DFT results

formula, symmetry, system, method, energy of formation for net charge +1 with the electron chemical potential at the VBM [eV]
monoclinic Ca₄SiN₄, P2₁/c, "N on the Si site, at the chemical potential limit most favorable to the defect", r²SCAN with HSE06 band edges, 3.06